| Crystal | Symmetry | System | observed | Theory | Remark | Result |
|---|---|---|---|---|---|---|
| Mg2BeCl6 | #15 | - | - | r²SCAN+rVV10 shifted to the HSE06 gap | - | refractive index at 51° from [001] at a wavelength of 589 nm 1.65; b-axis refractive index at 589 nm 1.66; index of refraction at 589 nm along a principal axis tilted 21° from a 1.67 |
| MgI2 on GeSe | - | - | - | r²SCAN+rVV10 | - | interlayer binding energy 13.2 meV Å⁻²; van der Waals gap 3.59 Å; interface dipole Δ -0.156 eV |
| kesterite Cu2ZnGeTe4 | - | hole carriers | - | r²SCAN with spin–orbit coupling | The undoped crystal's own electrons and holes change the coefficient by 10 μV/K or more up to 10²⁰ per cm³ at 300 K, up to 10²⁰ at 600 K and up to 10²⁰ at 900 K, and the second set's often at heavier doping and lower temperature too. Those values, of which some even have their sign reversed, hang on the overlap, and on giving electrons and holes the same relaxation time. r2SCAN can close a real gap. HSE06 gives these bands a gap of 0.37 eV | S (900 K, doping 1e+18 cm⁻³) -4 μV K⁻¹; S (900 K, doping 1e+19 cm⁻³) 4 μV K⁻¹; S (900 K, doping 1e+20 cm⁻³) 74 μV K⁻¹; S (900 K, doping 1e+21 cm⁻³) 93 μV K⁻¹ |
| Mg5Bi | #155 | - | - | r²SCAN | - | color coordinate L* 93; CIELAB a* 0.00; CIE 1976 b* coordinate 1; C*ab 1 |
| yttrium aluminum garnet (Y3Al5O12) | - | - | thermal conductivity 10.7 W/(m K) (garnet, undoped) | Boltzmann equation in r²SCAN | - | relative coherence contribution to the lattice thermal conductivity at 300 K (BTE, r2SCAN) 11.00 %; max-to-min anisotropy ratio of the phonon thermal conductivity at 300 K from r²SCAN BTE calculations 1.00; lowest directional κL at 300 K (r2SCAN, phonon BTE) 9.63 W/m-K; average phonon linewidth-to-frequency ratio at 300 K from the Boltzmann transport equation with r2SCAN 1.30 %; lattice thermal conductivity (κxx + κyy + κzz)/3 at 300 K in r2SCAN 9.6 W/m-K |
| Ni2Sb3As | #6 | - | - | r²SCAN | - | D(EF) with spin-orbit interaction 0.39 per eV per atom |
| Ca2Al2In | #71 | - | - | PET-MAD-S 1.6 (machine-learned potential) | - | lowest optical-branch frequency at the BZ center (negative for an imaginary mode) 65.91 cm^-1 |
| Ca(O2)Cl2 | #12 | - | - | r²SCAN+rVV10 | - | b-axis electron effective mass 15 m0; effective mass mn* for electrons 7° away from the a axis 49 m0 |